Within r²SCAN, AlFeMnSi (space group #47) is found to have a principal component of the electric field gradient at the aluminum site of -1.85 ×10²¹ V/m², an asymmetry parameter of the electric field gradient at Al of 0.00, a magnitude of the Al quadrupole coupling constant of 6.55 MHz, an Al NQR frequency ν<sub>NQR</sub> (highest line) of 1.97 MHz, a principal component of the electric field gradient at the silicon site of 1.32 ×10²¹ V/m² and an asymmetry parameter of the electric field gradient at Si of 0.37.

Within r²SCAN, CuZn<sub>13</sub> (space group #12) is found to have a principal component of the electric field gradient at the copper site of -0.75 ×10²¹ V/m², an asymmetry parameter of the electric field gradient at Cu of 0.24, a magnitude of the Cu quadrupole coupling constant of 3.99 MHz and a Cu NQR frequency ν<sub>NQR</sub> (highest line) of 2.01 MHz.

Within r²SCAN, rubidium orthosilicate (space group #15) is found to have a principal component of the electric field gradient at the silicon site of 0.50 ×10²¹ V/m² and an asymmetry parameter of the electric field gradient at Si of 0.03.

Within r2SCAN+rVV10, Br<sub>2</sub>ClInPb (space group #63) is found to have a principal component of the electric field gradient at the bromine site of -11.3 ×10²¹ V/m², an asymmetry parameter of the electric field gradient at Br of 0.13, a magnitude of the Br quadrupole coupling constant of 84.0 MHz, a Br NQR frequency ν<sub>NQR</sub> (highest line) of 42.1 MHz, a principal component of the electric field gradient at the chlorine site of 4.44 ×10²¹ V/m² and an asymmetry parameter of the electric field gradient at Cl of 0.62.

Ni<sub>2</sub>Pd (space group #139) was studied in r²SCAN, where its principal component of the electric field gradient at the nickel site equals 1.04 ×10²¹ V/m², its asymmetry parameter of the electric field gradient at Ni equals 0.00, its magnitude of the Ni quadrupole coupling constant equals 4.09 MHz, its Ni NQR frequency ν<sub>NQR</sub> (highest line) equals 2.05 MHz, its principal component of the electric field gradient at the palladium site equals 1.42 ×10²¹ V/m² and its asymmetry parameter of the electric field gradient at Pd equals 0.00.

Within r²SCAN, AsCaCdH (space group #166) is found to have a principal component of the electric field gradient at the hydrogen site of 0.29 ×10²¹ V/m², an asymmetry parameter of the electric field gradient at H of 0.00, a magnitude of the H quadrupole coupling constant of 0.020 MHz and a H NQR frequency ν<sub>NQR</sub> (highest line) of 0.015 MHz.

FePt<sub>9</sub>Sn<sub>2</sub> (space group #123) was studied in r²SCAN, where its principal component of the electric field gradient at the iron site equals -0.58 ×10²¹ V/m², its principal component of the electric field gradient at the tin site equals 1.55 ×10²¹ V/m² and its asymmetry parameter of the electric field gradient at Sn equals 0.01.

Within r²SCAN, F<sub>6</sub>PtSr (space group #166) is found to have a principal component of the electric field gradient at the strontium site of 1.17 ×10²¹ V/m², an asymmetry parameter of the electric field gradient at Sr of 0.00, a magnitude of the Sr quadrupole coupling constant of 8.61 MHz, a Sr NQR frequency ν<sub>NQR</sub> (highest line) of 1.43 MHz, a principal component of the electric field gradient at the fluorine site of 20.9 ×10²¹ V/m² and an asymmetry parameter of the electric field gradient at F of 0.24.

Within r²SCAN, Al<sub>12</sub>MnNi (space group #38) is found to have a principal component of the electric field gradient at the manganese site of -1.79 ×10²¹ V/m², an asymmetry parameter of the electric field gradient at Mn of 0.36, a magnitude of the Mn quadrupole coupling constant of 14.3 MHz, a Mn NQR frequency ν<sub>NQR</sub> (highest line) of 4.18 MHz, a principal component of the electric field gradient at the nickel site of 0.66 ×10²¹ V/m² and an asymmetry parameter of the electric field gradient at Ni of 0.85.

Within r2SCAN+rVV10, Cu2ScSb2O4Se2 (space group I4/mmm) is found to have a principal component of the electric field gradient at the copper site of 1.28 ×10²¹ V/m², an asymmetry parameter of the electric field gradient at Cu of 0.00, a magnitude of the Cu quadrupole coupling constant of 6.80 MHz, a Cu NQR frequency ν<sub>NQR</sub> (highest line) of 3.40 MHz, a principal component of the electric field gradient at the scandium site of -0.33 ×10²¹ V/m² and an asymmetry parameter of the electric field gradient at Sc of 0.00.

Within r²SCAN, In<sub>3</sub>Y<sub>4</sub> (space group #148) is found to have a principal component of the electric field gradient at the indium site of 6.11 ×10²¹ V/m², an asymmetry parameter of the electric field gradient at In of 0.65, a magnitude of the In quadrupole coupling constant of 114 MHz and an In NQR frequency ν<sub>NQR</sub> (highest line) of 18.3 MHz.

Within r2SCAN+rVV10, Bi<sub>2</sub>La<sub>7</sub>N<sub>2</sub>Sb (space group #139) is found to have a principal component of the electric field gradient at the bismuth site of -11.3 ×10²¹ V/m², an asymmetry parameter of the electric field gradient at Bi of 0.00, a magnitude of the Bi quadrupole coupling constant of 116 MHz, a Bi NQR frequency ν<sub>NQR</sub> (highest line) of 19.3 MHz, a principal component of the electric field gradient at the antimony site of -0.97 ×10²¹ V/m² and an asymmetry parameter of the electric field gradient at Sb of 0.00.

AgLaRh (space group #63) was studied in r²SCAN, where its principal component of the electric field gradient at the lanthanum site equals -4.23 ×10²¹ V/m², its asymmetry parameter of the electric field gradient at La equals 0.62, its magnitude of the La quadrupole coupling constant equals 21.0 MHz, its La NQR frequency ν<sub>NQR</sub> (highest line) equals 4.33 MHz, its principal component of the electric field gradient at the rhodium site equals -9.24 ×10²¹ V/m² and its asymmetry parameter of the electric field gradient at Rh equals 0.88.

Within r²SCAN, AgBa<sub>2</sub>InO<sub>4</sub> (space group #123) is found to have a principal component of the electric field gradient at the silver site of -24.0 ×10²¹ V/m², an asymmetry parameter of the electric field gradient at Ag of 0.00, a principal component of the electric field gradient at the barium site of 11.9 ×10²¹ V/m², an asymmetry parameter of the electric field gradient at Ba of 0.00, a magnitude of the Ba quadrupole coupling constant of 67.9 MHz and a Ba NQR frequency ν<sub>NQR</sub> (highest line) of 33.9 MHz.

Within r²SCAN, AgCl<sub>6</sub>Na<sub>5</sub> (space group #12) is found to have a principal component of the electric field gradient at the silver site of -0.096 ×10²¹ V/m² and an asymmetry parameter of the electric field gradient at Ag of 0.23.

Within r²SCAN, CuTa<sub>2</sub> (space group #139) is found to have a principal component of the electric field gradient at the tantalum site of -2.27 ×10²¹ V/m², an asymmetry parameter of the electric field gradient at Ta of 0.00, a magnitude of the Ta quadrupole coupling constant of 174 MHz, a Ta NQR frequency ν<sub>NQR</sub> (highest line) of 37.3 MHz, a principal component of the electric field gradient at the copper site of -4.64 ×10²¹ V/m² and an asymmetry parameter of the electric field gradient at Cu of 0.00.

Na2YMoO4(PO4) (space group Ibca) was studied in r²SCAN, where its principal component of the electric field gradient at the sodium site equals -1.58 ×10²¹ V/m², its asymmetry parameter of the electric field gradient at Na equals 0.51, its magnitude of the Na quadrupole coupling constant equals 3.97 MHz, its Na NQR frequency ν<sub>NQR</sub> (highest line) equals 2.07 MHz, its principal component of the electric field gradient at the yttrium site equals -2.51 ×10²¹ V/m² and its asymmetry parameter of the electric field gradient at Y equals 0.43.

Within r²SCAN, Sr2LaTa3O11 (space group Immm) is found to have a principal component of the electric field gradient at the strontium site of 10.8 ×10²¹ V/m², an asymmetry parameter of the electric field gradient at Sr of 0.63, a magnitude of the Sr quadrupole coupling constant of 79.8 MHz, a Sr NQR frequency ν<sub>NQR</sub> (highest line) of 12.9 MHz, a principal component of the electric field gradient at the lanthanum site of 9.45 ×10²¹ V/m² and an asymmetry parameter of the electric field gradient at La of 0.70.

Within r2SCAN+rVV10, nickel diselenide (space group #164) is found to have a principal component of the electric field gradient at the nickel site of 0.81 ×10²¹ V/m², an asymmetry parameter of the electric field gradient at Ni of 0.00, a magnitude of the Ni quadrupole coupling constant of 3.18 MHz, a Ni NQR frequency ν<sub>NQR</sub> (highest line) of 1.59 MHz, a principal component of the electric field gradient at the selenium site of 6.18 ×10²¹ V/m² and an asymmetry parameter of the electric field gradient at Se of 0.00.

Within r²SCAN, Cu<sub>2</sub>La<sub>3</sub>Ni<sub>7</sub> (space group #166) is found to have a principal component of the electric field gradient at the copper site of -5.48 ×10²¹ V/m², an asymmetry parameter of the electric field gradient at Cu of 0.00, a magnitude of the Cu quadrupole coupling constant of 29.2 MHz and a Cu NQR frequency ν<sub>NQR</sub> (highest line) of 14.6 MHz.

Sc2Cu4Zn3 (space group C2/m) was studied in r²SCAN, where its principal component of the electric field gradient at the scandium site equals 0.72 ×10²¹ V/m², its asymmetry parameter of the electric field gradient at Sc equals 0.29, its magnitude of the Sc quadrupole coupling constant equals 3.80 MHz and its Sc NQR frequency ν<sub>NQR</sub> (highest line) equals 0.808 MHz.

Cu<sub>3</sub>Mn<sub>3</sub>Te<sub>8</sub> (space group #166) was studied in r²SCAN, where its principal component of the electric field gradient at the manganese site equals 0.46 ×10²¹ V/m², its asymmetry parameter of the electric field gradient at Mn equals 0.51, its magnitude of the Mn quadrupole coupling constant equals 3.65 MHz and its Mn NQR frequency ν<sub>NQR</sub> (highest line) equals 1.05 MHz.

ammonium fluoride (space group #186) was studied in r2SCAN+rVV10, where its principal component of the electric field gradient at the nitrogen site equals -0.014 ×10²¹ V/m², its asymmetry parameter of the electric field gradient at N equals 0.00, its magnitude of the N quadrupole coupling constant equals 0.0069 MHz, its N NQR frequency ν<sub>NQR</sub> (highest line) equals 0.0052 MHz, its principal component of the electric field gradient at the fluorine site equals -0.073 ×10²¹ V/m² and its asymmetry parameter of the electric field gradient at F equals 0.00.

Fe<sub>2</sub>PtRh (space group #47) was studied in r²SCAN, where its principal component of the electric field gradient at the iron site equals -0.81 ×10²¹ V/m², its asymmetry parameter of the electric field gradient at Fe equals 0.13, its principal component of the electric field gradient at the rhodium site equals 2.11 ×10²¹ V/m² and its asymmetry parameter of the electric field gradient at Rh equals 0.62.

Within r2SCAN+U, RaNiCm<sub>2</sub>O<sub>5</sub> (space group #71) is found to have a principal component of the electric field gradient at the radium site of -27.3 ×10²¹ V/m², an asymmetry parameter of the electric field gradient at Ra of 0.82, a principal component of the electric field gradient at the nickel site of -11.4 ×10²¹ V/m², an asymmetry parameter of the electric field gradient at Ni of 0.05, a magnitude of the Ni quadrupole coupling constant of 44.8 MHz and a Ni NQR frequency ν<sub>NQR</sub> (highest line) of 22.4 MHz.

CuFe<sub>3</sub>Sb<sub>12</sub> (space group #148) was studied in r²SCAN, where its principal component of the electric field gradient at the iron site equals 5.89 ×10²¹ V/m², its asymmetry parameter of the electric field gradient at Fe equals 0.44, its principal component of the electric field gradient at the copper site equals -0.86 ×10²¹ V/m², its asymmetry parameter of the electric field gradient at Cu equals 0.27, its magnitude of the Cu quadrupole coupling constant equals 4.56 MHz and its Cu NQR frequency ν<sub>NQR</sub> (highest line) equals 2.31 MHz.

Within r²SCAN, Au<sub>2</sub>Mg<sub>3</sub>Y<sub>2</sub> (space group #12) is found to have a principal component of the electric field gradient at the yttrium site of 3.07 ×10²¹ V/m² and an asymmetry parameter of the electric field gradient at Y of 0.69.

CoIn<sub>2</sub>Sn (space group #63) was studied in r²SCAN, where its principal component of the electric field gradient at the cobalt site equals 2.23 ×10²¹ V/m², its asymmetry parameter of the electric field gradient at Co equals 0.63, its magnitude of the Co quadrupole coupling constant equals 22.7 MHz, its Co NQR frequency ν<sub>NQR</sub> (highest line) equals 4.66 MHz, its principal component of the electric field gradient at the indium site equals 15.5 ×10²¹ V/m² and its asymmetry parameter of the electric field gradient at In equals 0.92.

Within r²SCAN, K<sub>3</sub>O<sub>6</sub>SbSr<sub>2</sub> (space group #12) is found to have a principal component of the electric field gradient at the strontium site of 10.8 ×10²¹ V/m², an asymmetry parameter of the electric field gradient at Sr of 0.04, a magnitude of the Sr quadrupole coupling constant of 79.5 MHz, a Sr NQR frequency ν<sub>NQR</sub> (highest line) of 13.3 MHz, a principal component of the electric field gradient at the antimony site of 1.10 ×10²¹ V/m² and an asymmetry parameter of the electric field gradient at Sb of 0.53.

Within r2SCAN+rVV10, C<sub>12</sub>H<sub>8</sub>Cl<sub>2</sub>CoN<sub>4</sub> (space group #43) is found to have a principal component of the electric field gradient at the cobalt site of 11.4 ×10²¹ V/m², an asymmetry parameter of the electric field gradient at Co of 0.88, a magnitude of the Co quadrupole coupling constant of 115 MHz, a Co NQR frequency ν<sub>NQR</sub> (highest line) of 22.6 MHz, a principal component of the electric field gradient at the chlorine site of -7.16 ×10²¹ V/m² and an asymmetry parameter of the electric field gradient at Cl of 0.34.

FeMnO<sub>5</sub>Y (space group #55) was studied in r2SCAN+U, where its principal component of the electric field gradient at the iron site equals 5.98 ×10²¹ V/m² and its asymmetry parameter of the electric field gradient at Fe equals 0.03.

Within r²SCAN, AlCaCu<sub>2</sub>Zn (space group #44) is found to have a principal component of the electric field gradient at the calcium site of 1.12 ×10²¹ V/m², an asymmetry parameter of the electric field gradient at Ca of 0.23, a magnitude of the Ca quadrupole coupling constant of 1.11 MHz, a Ca NQR frequency ν<sub>NQR</sub> (highest line) of 0.236 MHz, a principal component of the electric field gradient at the zinc site of 3.26 ×10²¹ V/m² and an asymmetry parameter of the electric field gradient at Zn of 0.56.